Computed values

Q: What does r2SCAN meta-GGA give for monoclinic AlO(OH)·H2O (P2_1) (element: O)?
A: The average screening contribution to the O 1s shift is 3.31 eV.